First-principles data

| Formula | Symmetry | Functional | Remark | Result |
|---|---|---|---|---|
| Hg4CdTe5 | I-4m2 | r²SCAN+rVV10 | - | total spin moment 0.00 μB per formula unit |
| MnF3 | R-3 | r²SCAN+U | - | net moment 4.0 μB/formula unit |
| Ti5Zn | P-62m, hexagonal | DFT (r2SCAN) | - | magnetic moment 0.07 μB per formula unit |
| Zr10ON10 | P1, triclinic | DFT (r2SCAN) | - | total magnetization per formula unit 0.00 μ_B |
| BaBiO3 | Pm, monoclinic | DFT (r2SCAN) | - | total magnetic moment 0.00 μB per formula unit |
| Sr2Pt | Fm-3m, cubic | r²SCAN+rVV10 | - | magnetic moment 0.00 μB/formula unit |
| NaSi5N7 | P6_3mc, hexagonal | DFT (r2SCAN) | - | magnetic moment 0.00 μB/formula unit |
| Mg6NbV2Pb3 | C2/m, monoclinic | DFT (PBEsol) | another spin order may be lower | net moment 4.62 μB/formula unit |
| Co5Pt4Ni | P3m1 | DFT (r2SCAN) | another spin order may be lower | net magnetic moment 11.79 μB/formula unit |
| Sr3Ga2O6 | I4/mmm, tetragonal | DFT (r2SCAN) | - | magnetic moment 0.00 μB per formula unit |
| La2Sc3Ni5 | P2_1/m, monoclinic | DFT (r2SCAN) | - | magnetic moment 0.00 μB/formula unit |
| SbF3 | Cmcm, orthorhombic | HSE06+D3 | - | total spin moment per formula unit 0.00 μB |
| AgCuInGaTe4 | I-4, tetragonal | r²SCAN+rVV10 | - | magnetic moment 0.00 μB per formula unit |
| KCr2F6 | I-4m2 | r²SCAN+U | - | total magnetic moment 0.00 μB/formula unit |
| RaAg2 | P6/mmm, hexagonal | DFT (r2SCAN) | - | magnetic moment per formula unit 0.00 μB |
| La4PtGa | P21/m | DFT (r2SCAN) | - | net magnetic moment 0.56 μB/formula unit |